Computed values

potassium lithium uranium chloride KLi2UCl6 (C2/c) | r2SCAN+U | EFG Vzz (K): 1.25 ×10²¹ V/m² | (Vxx − Vyy)/Vzz at the K site: 0.73 | absolute value of the nuclear quadrupole coupling constant of potassium: 1.83 MHz | max. NQR freq. (K): 0.992 MHz | EFG Vzz (Li): 0.024 ×10²¹ V/m² | (Vxx − Vyy)/Vzz at the Li site: 0.48
Tb2Ni2Sn (Immm) | r²SCAN | EFG Vzz (Ni): 5.94 ×10²¹ V/m² | (Vxx − Vyy)/Vzz at the Ni site: 0.59 | absolute value of the nuclear quadrupole coupling constant of nickel: 23.3 MHz | max. NQR freq. (Ni): 12.3 MHz | EFG Vzz (Sn): 1.27 ×10²¹ V/m² | (Vxx − Vyy)/Vzz at the Sn site: 0.38
Ca4In2Al (R-3m) | r²SCAN | EFG Vzz (In): -0.86 ×10²¹ V/m² | (Vxx − Vyy)/Vzz at the In site: 0.00 | absolute value of the nuclear quadrupole coupling constant of indium: 16.1 MHz | max. NQR freq. (In): 2.69 MHz | EFG Vzz (Al): 0.13 ×10²¹ V/m² | (Vxx − Vyy)/Vzz at the Al site: 0.00
nickel rhodium zinc boride NiRh5Zn2B2 (P4/mbm) | r²SCAN | EFG Vzz (Ni): 1.46 ×10²¹ V/m² | (Vxx − Vyy)/Vzz at the Ni site: 0.00 | absolute value of the nuclear quadrupole coupling constant of nickel: 5.74 MHz | max. NQR freq. (Ni): 2.87 MHz | EFG Vzz (Zn): -1.32 ×10²¹ V/m² | (Vxx − Vyy)/Vzz at the Zn site: 0.31
calcium lanthanum uranium oxide Ca2LaUO6 (Pc) | r2SCAN+U | EFG Vzz (La): -16.6 ×10²¹ V/m² | (Vxx − Vyy)/Vzz at the La site: 0.73 | absolute value of the nuclear quadrupole coupling constant of lanthanum: 82.7 MHz | max. NQR freq. (La): 16.7 MHz
BaCaSn2Cl8 (P-1) | r2SCAN+rVV10 | EFG Vzz (Ba): -8.58 ×10²¹ V/m² | (Vxx − Vyy)/Vzz at the Ba site: 1 | absolute value of the nuclear quadrupole coupling constant of barium: 48.9 MHz | max. NQR freq. (Ba): 28.2 MHz | EFG Vzz (Ca): -1.20 ×10²¹ V/m² | (Vxx − Vyy)/Vzz at the Ca site: 0.38
intermetallic HfFe6Al6 (Immm) | r²SCAN | EFG Vzz (Hf): -6.27 ×10²¹ V/m² | (Vxx − Vyy)/Vzz at the Hf site: 0.37 | absolute value of the nuclear quadrupole coupling constant of hafnium: 511 MHz | max. NQR freq. (Hf): 108 MHz
K2AuBr2Cl2 (Fmmm) | r2SCAN+rVV10 | EFG Vzz (K): 0.44 ×10²¹ V/m² | (Vxx − Vyy)/Vzz at the K site: 0.00 | absolute value of the nuclear quadrupole coupling constant of potassium: 0.641 MHz | max. NQR freq. (K): 0.321 MHz | EFG Vzz (Br): 35.7 ×10²¹ V/m² | (Vxx − Vyy)/Vzz at the Br site: 0.03
calcium iridium zinc silicide Ca2Ir3ZnSi4 (P-4m2) | r²SCAN | EFG Vzz (Ca): 1.72 ×10²¹ V/m² | (Vxx − Vyy)/Vzz at the Ca site: 0.36 | absolute value of the nuclear quadrupole coupling constant of calcium: 1.70 MHz | max. NQR freq. (Ca): 0.359 MHz | EFG Vzz (Zn): 1.98 ×10²¹ V/m² | (Vxx − Vyy)/Vzz at the Zn site: 0.00
intermetallic YCu8Zn4 (I4/mmm) | r²SCAN | EFG Vzz (Y): 2.05 ×10²¹ V/m² | (Vxx − Vyy)/Vzz at the Y site: 0.00 | EFG Vzz (Zn): -2.16 ×10²¹ V/m² | (Vxx − Vyy)/Vzz at the Zn site: 0.01 | absolute value of the nuclear quadrupole coupling constant of zinc: 6.37 MHz | max. NQR freq. (Zn): 1.91 MHz
CrF3 (Pnma) | r2SCAN+U | EFG Vzz (Cr): -0.27 ×10²¹ V/m² | (Vxx − Vyy)/Vzz at the Cr site: 0.77 | absolute value of the nuclear quadrupole coupling constant of chromium: 0.977 MHz | max. NQR freq. (Cr): 0.534 MHz
Ag3GaBr2F6 (C2/m) | r²SCAN | EFG Vzz (Ga): -3.78 ×10²¹ V/m² | (Vxx − Vyy)/Vzz at the Ga site: 0.44 | absolute value of the nuclear quadrupole coupling constant of gallium: 15.6 MHz | max. NQR freq. (Ga): 8.06 MHz | EFG Vzz (Br): 28.8 ×10²¹ V/m² | (Vxx − Vyy)/Vzz at the Br site: 0.55